BaAg<sub>2</sub>Nb<sub>2</sub>O<sub>7</sub> [No. 44]
functional: r2SCAN meta-GGA
distance to the next valence band: 0.20 eV

CsAgZnSe<sub>2</sub> [No. 67]
functional: r²SCAN+rVV10
distance to the next valence band: 0.19 eV